Within r²SCAN with HSE06 band edges, TiSi on an AlGaN2(0001) substrate (remark: this method failed its lab check) is found to have an n-SBH of 1.15 eV and a p-SBH of 3.04 eV.
Nb(100) on top of ferroelectric orthorhombic ZrO2(100) was studied in r²SCAN+rVV10 with HSE06 band edges (remark: this method failed a lab check: a barrier's change between two metals on one substrate), where its n-SBH equals 1.40 eV and its p-SBH equals 4.10 eV.
hexagonal Co(0001) on top of InGaN2(010) [wurtzite (10-10)] was studied in r²SCAN+rVV10 with HSE06 band edges (remark: this method failed a lab check: a barrier's change between two metals on one substrate), where its n-SBH equals -0.01 eV and its p-SBH equals 1.60 eV.
Within r²SCAN+rVV10 with HSE06 band edges, Cmcm CrB(010) on Pm-3m SrZrO3(100) (remark: this method failed a lab check: a barrier's change between two metals on one substrate) is found to have an n-SBH of 2.12 eV and a p-SBH of 2.73 eV.
Within r²SCAN with hybrid band edges, amorphous Al0.8Zr0.2O1.6 on GaN (remark: a learned potential made the glass; this method failed a lab check: barrier for electrons) is found to have a conduction band discontinuity ΔEc (positive if higher in the insulator) of 2.54 eV.
ZrH2(101) on top of CuPN2(100), coincidence cell 2 was studied in r²SCAN+rVV10 with HSE06 band edges (remark: this method failed a lab check: a barrier's change between two metals on one substrate), where its n-SBH equals 2.10 eV and its p-SBH equals 1.19 eV.
PtSe2(0001) on top of Sc2O3(110) was studied in r²SCAN+rVV10 with HSE06 band edges (remark: this method failed a lab check: a barrier's change between two metals on one substrate), where its n-SBH equals 3.62 eV and its p-SBH equals 2.07 eV.
Within r²SCAN+rVV10 with HSE06 band edges, Ag(111) on top of Sr3Sn2O7(001), coincidence cell 2 (remark: this method failed a lab check: a barrier's change between two metals on one substrate) is found to have an n-SBH of 1.26 eV and a p-SBH of 2.87 eV.